Task: estimate the r²SCAN with HSE06 band edges result for interstitial H in ordered ZnSe0.5S0.5 (space group #156).
Answer: transition level (-/+) above E_v 1.65 eV and transition level (-/+) below E_c 1.01 eV